Calculated properties

When La2ZnO2 (I4/mmm) is calculated with r²SCAN, the average volume per atom is 22.0 Å3/atom.
We ran r²SCAN+rVV10 on CdIn4I6 (cadmium indium iodide) (No. 128) and found that its one-dimensional rms displacement of Cd atoms at 298 K is 0.160 Å, its one-dimensional rms displacement of In atoms at 298 K is 0.223 Å and its one-dimensional rms displacement of I atoms at 298 K is 0.147 Å.
We ran HSE on interstitial H in BaMg2P2 (P-3m1) and found that its (+1/-1) charge transition level above the VBM is 1.09 eV and its (+1/-1) charge transition level below the CBM is 0.69 eV.
When La2H5 (lanthanum hydride) (No. 141) is calculated with r²SCAN, the closest La–H contact distance is 2.40 Å and the minimum H–H interatomic distance is 2.50 Å.
When CdZn2S2Se (No. 156) is calculated with HSE, the calculated smallest valence-to-conduction band gap at the same k-point is 2.302 eV.
We ran r²SCAN on the (110) face of AgZn2AlS4 (silver zinc aluminum sulfide) (No. 121) (AgAlS2 termination above S and, on the other side, S termination above 2 Zn) and found that its γ_avg is 0.55 J/m² and its mean tensile surface stress τ (in-plane average) is 0.4 N/m.
When LiCaGe (lithium calcium germanide) (No. 62) is calculated with r²SCAN (remark: metallic, and in good metals electrons carry most of the heat), the ratio of bulk modulus to shear modulus is 1.58, the longitudinal wave speed cL is 4.90 km/s, the speed of sound (transverse waves) is 2.87 km/s, the average sound speed v_avg is 3.18 km/s, the Debye temperature θD is 341 K and the κ_min is 0.77 W/m·K.
We ran revTPSS on Al5Si (aluminum silicide) (No. 189) and found that its average volume per atom is 15.7 Å3/atom.